First-principles data

Crystal  Space group  System  Theory  Remark  Result
orthorhombic Sc₂IrCoGa₄  Amm2  +2% (001) biaxial strain, out-of-plane dimension fixed  r2SCAN meta-GGA  -  mean distance to the nearest neighbour 2.538 Å; shortest distance from Ir to its first shell of neighbours 2.554 Å; longest distance from Ir to its first shell of neighbours 2.923 Å
Ba6Pd2Zn  P-31m  (11-20) surface, 3.9 Å film  r2SCAN meta-GGA  -  mean distance to the nearest neighbour 3.042 Å; distance between the film's outermost nuclei 2.282 Å; shortest distance between two atoms 2.947 Å
tetragonal ordered InAs₀.₅SbP₂.₅  I4̄m2  same cell size and shape as In₂AsAl₂P₅  DFT (PBEsol)  -  mean distance to the nearest neighbour 2.423 Å; mean distance from the Sb site to its 4 nearest neighbours 2.556 Å
cubic K₂SBr₆  Fm3̄m  same cell size and shape as K₂SCl₆  HSE06 hybrid DFT  -  mean distance to the nearest neighbour 2.668 Å; mean distance from the Br site to its first shell of neighbours 2.435 Å
rhombohedral CdPb₃Se₂Te₂  R3m  same cell size and shape as MgPb₃Se₂Te₂  HSE06 hybrid DFT  -  mean distance to the nearest neighbour 3.042 Å; mean distance from the Cd site to its 6 nearest neighbours 2.973 Å
rhombohedral AgRhSe₂  R3m  same cell size and shape as KRhSe₂  r2SCAN meta-GGA  -  mean distance to the nearest neighbour 2.643 Å; mean distance from the Ag site to its 16 nearest neighbours 3.715 Å
orthorhombic YNi₂Zn  Pmma  [100]–[001] shear strain: +1.2%  r2SCAN meta-GGA  -  mean distance to the nearest neighbour 2.508 Å; shortest distance from Ni to its first shell of neighbours 2.436 Å; longest distance from Ni to its first shell of neighbours 2.909 Å
rhombohedral Ba₂LuSbO₆  R3̄m  same cell size and shape as Ba₂LuBiO₆  r2SCAN meta-GGA  -  mean distance to the nearest neighbour 2.242 Å; mean distance from the Sb site to its 6 nearest neighbours 2.024 Å
tetragonal Ti₅Ru₄Al(101) slab  P4/mmm  12.0 Å thick  r2SCAN meta-GGA  -  mean distance to the nearest neighbour 2.573 Å; distance between the film's outermost nuclei 11.22 Å; shortest distance between two atoms 2.396 Å
monoclinic NaRuBi₂O₆(001) slab  P2₁/c  4.0 Å thick  HSE06 hybrid DFT  not the ground state  mean distance to the nearest neighbour 2.031 Å; distance between the film's outermost nuclei 3.394 Å; shortest distance between two atoms 1.899 Å
Co2SnGe  P21/c  (001) surface, 10.7 Å film  DFT (PBEsol)  -  mean distance to the nearest neighbour 2.373 Å; distance between the film's outermost nuclei 10.60 Å; shortest distance between two atoms 2.298 Å
tetragonal MgCu₂VTe₄  I4̄2m  same cell size and shape as MgCu₂SnTe₄  r2SCAN meta-GGA  -  mean distance to the nearest neighbour 2.668 Å; mean distance from the V site to its 4 nearest neighbours 2.647 Å
orthorhombic Hg₇Cu  Fmmm  -  r2SCAN meta-GGA  doubtful: two programs disagree under PBEsol  mean distance to the nearest neighbour 2.838 Å; lattice constant a 5.672 Å
cubic Fr₂NbBr₆(111) slab  Fm3̄m  12.4 Å thick  r2SCAN meta-GGA  -  mean distance to the nearest neighbour 2.864 Å; distance between the film's outermost nuclei 9.348 Å; shortest distance between two atoms 2.577 Å
orthorhombic Mn₅Pt  Cmmm  [001]–[100] shear strain: +1.12%  DFT (PBEsol)  -  mean distance to the nearest neighbour 2.482 Å; shortest distance from Pt to its first shell of neighbours 2.538 Å; longest distance from Pt to its first shell of neighbours 2.591 Å
triclinic rhenium ditelluride  P1̄  atomically thin sheet, number of layers: 1  HSE06+D3  -  mean distance to the nearest neighbour 2.633 Å; height between the outermost atoms 4.108 Å; lattice constant a 6.962 Å; lattice constant b 7.098 Å
tetragonal LaScAl₂(110) slab  P4/mmm  12.5 Å thick  r2SCAN meta-GGA  -  mean distance to the nearest neighbour 2.991 Å; distance between the film's outermost nuclei 10.59 Å; shortest distance between two atoms 2.869 Å
Y2AsPO6  R3m  on the lattice of Sc2AsPO6  HSE06 hybrid DFT  -  mean distance to the nearest neighbour 1.760 Å; mean distance from the Y site to its first shell of neighbours 2.122 Å
tetragonal LaSc₂Ni(110) slab  P4/mmm  6.9 Å thick  r2SCAN meta-GGA  -  mean distance to the nearest neighbour 2.800 Å; distance between the film's outermost nuclei 5.034 Å; shortest distance between two atoms 2.535 Å
rhombohedral Co₂Pd₂Ni(112̄0) slab  R3m  7.8 Å thick  DFT (PBEsol)  -  mean distance to the nearest neighbour 2.403 Å; distance between the film's outermost nuclei 6.840 Å; shortest distance between two atoms 2.288 Å
wurtzite InP  P63mc  +1.5% shear strain between [11-20] and [0001]  HSE06 hybrid DFT  -  mean distance to the nearest neighbour 2.550 Å; shortest distance from In to its first shell of neighbours 2.550 Å; longest distance from In to its first shell of neighbours 2.562 Å
Rb2HfBr4I2  C2/m  +2.4% uniaxial strain along [010], other dimensions held  r2SCAN meta-GGA  -  mean distance to the nearest neighbour 2.903 Å; shortest distance from I to its first shell of neighbours 2.873 Å; longest distance from I to its first shell of neighbours 2.873 Å
TaAs  I41md  +3.6% shear strain between [110] and [001]  r2SCAN meta-GGA  -  mean distance to the nearest neighbour 2.594 Å; shortest distance from Ta to its first shell of neighbours 2.594 Å; longest distance from Ta to its first shell of neighbours 2.630 Å
trigonal Cd₅ZnSSe₅  P3m1  -3% (0001) biaxial strain, out-of-plane dimension fixed  HSE06 hybrid DFT  -  mean distance to the nearest neighbour 2.546 Å; shortest distance from S to its first shell of neighbours 2.458 Å; longest distance from S to its first shell of neighbours 2.509 Å